Q: What does DFT (r2SCAN) give for Ta2GaB (space group P6_3/mmc)?
A: The calculated Eg (with SOC) is 0.00 eV.

Task: estimate the DFT (r2SCAN) result for Zr4Sb3 (space group I-43d).
Answer: calculated Eg (with SOC) 0.00 eV